Calculated properties

Crystal	Space group	System	Method	Remark	Result
hexagonal C(0001)/rhombohedral RbLaS2(10-14) interface, lattice match 2	-	-	r2SCAN+rVV10 with HSE06 band edges	this method failed a lab check: a barrier's change between two metals on one substrate	Schottky barrier Φ_n 2.70 eV; Schottky barrier Φ_p 0.730 eV
SrLaRh	P3m1, trigonal	-	r2SCAN+rVV10	-	La 5d orbital occupancy per atom 2.1; mean energy of the filled lanthanum 5d states measured from the Fermi level -1.96 eV; La 4f orbital occupancy per atom 0.2; mean energy of the filled lanthanum 4f states measured from the Fermi level -2.27 eV; Rh 4d orbital occupancy per atom 8.6; mean energy of the filled rhodium 4d states measured from the Fermi level -2.43 eV
Sr2In3Al	Cm, monoclinic	-	r²SCAN	-	R(450 nm) 62 %; R(550 nm) 63 %; R(633 nm) 58 %; R(650 nm) 57 %
zircon (ZrSiO4)	-	N_O–Y_Zr complex	r²SCAN	the host may rearrange around N_O–Y_Zr(+1)	(+/0) charge transition level above the VBM 0.51 eV
Na5FeCl8	Cmmm	-	r2SCAN+U+rVV10	-	maximum spin moment within an atomic sphere 4.09 μ_B
GeAsSe	Pnna	Cl on Se's site	HSE06	-	PL FWHM (300 K, hole capture, initial charge 0) 0.43 eV
FePd6Ni2	Fmmm	-1.2% biaxial strain in the (001) plane	r²SCAN	-	magnetic moment 0.78 μ_B/atom
Mg2CuScS4	Fmm2, orthorhombic	-	r²SCAN	-	cell volume per atom 21.8 Å3/atom
Sn4SeTe3	Pmmm, orthorhombic	using the Pb4SeTe3 cell parameters	vdW-DF3-opt2	-	theoretical energy gap 0.00 eV
BaSrMgAs2	Cmc21	-	r2SCAN+rVV10	-	electron density-of-states effective mass 0.63 m_e; N_c at 300 K 1.3e+19 cm⁻³; spacing of the two lowest CBs 0.52 eV; hole effective mass 0.75 m_e; density of states effective mass of holes 0.90 m_e; VB effective density of states at 300 K 2.1e+19 cm⁻³
CsNpF8	P4/nmm, tetragonal	-	r2SCAN shifted to the HSE06 gap	-	long-wavelength refractive index 1.82; optical dielectric constant 3.33; RI at 589 nm 1.93; long-wavelength birefringence 0.016; optical birefringence at 589 nm 0.004; Abbe no. 9.6
Sc4ZrIr5	P4/mmm	-	r²SCAN	-	theoretical energy gap 0.00 eV
Co9AgCu2	P-1	-1.5% biaxial strain in the (001) plane	PBEsol	-	magnetic moment 1.24 μ_B/atom
IrO2/Ge(111)	-	-	r²SCAN	-	specific interfacial energy -1.75 J/m²
Ag5Hg2In5(SO4)12	P2/m, monoclinic	-	HSE06	-	cell volume per atom 14.2 Å3/atom
AgBi2RhO6	R3, rhombohedral	-	HSE06 + spin-orbit coupling	-	relaxation-time-normalized electrical conductivity of the undoped crystal at 600 K 0.0044 ×10¹⁸ per Ω m s; relaxation-time-normalized electrical conductivity of the undoped crystal at 900 K 0.12 ×10¹⁸ per Ω m s
SrCoRuGe2(100) surface	I-4m2, tetragonal	8.2 Å thick layer	r2SCAN+rVV10	-	VBM depth below vacuum 4.19 eV
BaNi2Bi2	I4/mmm, tetragonal	-	r²SCAN	-	barium electric field gradient (V_zz) -3.31 ×10²¹ V/m²; electric field gradient asymmetry η at the barium nucleus 0.00; Ba NQCC (absolute value) 18.9 MHz; highest zero-field quadrupole resonance frequency of the Ba nuclei 9.44 MHz; bismuth electric field gradient (V_zz) 42.0 ×10²¹ V/m²; electric field gradient asymmetry η at the bismuth nucleus 0.00
Zn2SSe	I-42d, tetragonal	under biaxial strain of -1% in the (110) plane	HSE06	-	theoretical direct gap E_g,dir 2.783 eV; elastic strain energy 1.747 meV/atom; mean biaxial stress (tension positive) -1.310 GPa
Ag3GeS4(112) surface	I-42m, tetragonal	-	r2SCAN+rVV10	perhaps lowered by a distortion	surface energy σ 0.52 J/m²
Ru5Ir3	Pmm2, orthorhombic	193Ir Mössbauer parameters	r²SCAN	-	mean IS (vs. metallic Ir) 0.45 mm/s
ZnNi9O10	P-1, triclinic	-	r2SCAN+U	-	magnetic moment 0.10 μ_B/atom
Hf2Au2In(101) surface	P4_2/mnm, tetragonal	10.2 Å thick layer	HISS	doubtful: it includes the strain energy of another functional's geometry	surface energy σ 1.62 J/m²
Zr5Mn	P4/mmm, tetragonal	-	r2SCAN + spin-orbit coupling	-	spin magnetization 0.30 T